Calculated properties

r2SCAN+rVV10 predicts that MgMnSe2 in No. 160 has an isochoric heat capacity (50 K) of 32.0 J/(mol K), an isochoric heat capacity (100 K) of 61.2 J/(mol K), an isochoric heat capacity (200 K) of 85.6 J/(mol K), an isochoric heat capacity (298 K) of 92.8 J/(mol K), an isochoric heat capacity (600 K) of 98.0 J/(mol K) and an isochoric heat capacity (1000 K) of 99.2 J/(mol K).